Compound; Space group; Method; Result
YAg₂SnCl₈; P2/m; r²SCAN+rVV10; D(EF) with spin-orbit interaction 0.27 per eV per atom
LuTe₃; Cmcm; r²SCAN+rVV10; D(EF) with spin-orbit interaction 0.23 per eV per atom
Li₄Pt; I4/m; r²SCAN; "D(EF) with spin-orbit interaction 0.27 per eV per atom; cohesive energy per atom with spin-orbit coupling (SOC) 2.62 eV per atom"
β-Sb₂Te₃; C2/m; r²SCAN+rVV10; D(EF) with spin-orbit interaction 0.29 per eV per atom
Hf₂WZn; P4/mmm; r²SCAN; "D(EF) with spin-orbit interaction 0.74 per eV per atom; cohesive energy per atom with spin-orbit coupling (SOC) 5.37 eV per atom"
Hf6RuSb2; P-62m; r²SCAN; D(EF) with spin-orbit interaction 0.64 per eV per atom
LuCuSb₂; P4/nmm; r²SCAN; D(EF) with spin-orbit interaction 0.26 per eV per atom
LaPtZn; P6̄m2; r²SCAN; "D(EF) with spin-orbit interaction 0.64 per eV per atom; cohesive energy per atom with spin-orbit coupling (SOC) 4.41 eV per atom"
RhRuTe₆; P1̄; r²SCAN+rVV10; D(EF) with spin-orbit interaction 0.49 per eV per atom
Ba₄BiI₃; P2/c; r²SCAN+rVV10; D(EF) with spin-orbit interaction 0.49 per eV per atom
Lu₃Pt₄; R3̄; r²SCAN; "D(EF) with spin-orbit interaction 0.34 per eV per atom; cohesive energy per atom with spin-orbit coupling (SOC) 6.01 eV per atom"
Y₁₀PtAl₃; P6₃/mmc; r²SCAN; "D(EF) with spin-orbit interaction 0.78 per eV per atom; cohesive energy per atom with spin-orbit coupling (SOC) 4.49 eV per atom"
Sc₃Pt₂Sn₃; P6̄2m; r²SCAN; D(EF) with spin-orbit interaction 0.42 per eV per atom
HfTeSe; P3m1; r²SCAN+rVV10; D(EF) with spin-orbit interaction 0.10 per eV per atom
ScNbSb; I4/mmm; r²SCAN; D(EF) with spin-orbit interaction 0.60 per eV per atom
Fe₂RhPt; Pmmm; r²SCAN; "D(EF) with spin-orbit interaction 0.54 per eV per atom; cohesive energy per atom with spin-orbit coupling (SOC) 5.16 eV per atom"
Zr₅AuZn₄; P4/mmm; r²SCAN; D(EF) with spin-orbit interaction 0.42 per eV per atom
Pu₂Zn₁₇; R3̄m; r²SCAN; D(EF) with spin-orbit interaction 0.41 per eV per atom
Ba6BiTe2I3; C2/m; r²SCAN+rVV10; D(EF) with spin-orbit interaction 0.38 per eV per atom
Y₃MgIr₂PdZn₂; Amm2; r²SCAN; D(EF) with spin-orbit interaction 0.60 per eV per atom
YAu₃Ga; Pnma; r²SCAN; D(EF) with spin-orbit interaction 0.38 per eV per atom
Mg7Bi; Fm-3m; r²SCAN; D(EF) with spin-orbit interaction 0.40 per eV per atom
TiV5Pt2; P-4m2; r²SCAN; "D(EF) with spin-orbit interaction 0.88 per eV per atom; cohesive energy per atom with spin-orbit coupling (SOC) 5.30 eV per atom"
AuRuTe₄; P2/m; r²SCAN+rVV10; D(EF) with spin-orbit interaction 0.38 per eV per atom
CuSnSb₂; I4̄2d; r²SCAN+rVV10; D(EF) with spin-orbit interaction 0.50 per eV per atom
NiPtF₂; R3̄m; r²SCAN+rVV10; "D(EF) with spin-orbit interaction 0.29 per eV per atom; cohesive energy per atom with spin-orbit coupling (SOC) 4.23 eV per atom"
Sc4PtSnO; Cmcm; r²SCAN; D(EF) with spin-orbit interaction 0.46 per eV per atom
ZrRuSn; P6̄2m; r²SCAN; D(EF) with spin-orbit interaction 0.34 per eV per atom
Mg4RhPd2Au; R-3m; r²SCAN; D(EF) with spin-orbit interaction 0.42 per eV per atom
K4Ce3ThSe8; R-3m; r²SCAN+rVV10; D(EF) with spin-orbit interaction 0.59 per eV per atom
MnRhPtIn; I4̄m2; r²SCAN; D(EF) with spin-orbit interaction 0.17 per eV per atom
Np₂AmO₆; P3̄m1; r²SCAN; D(EF) with spin-orbit interaction 0.81 per eV per atom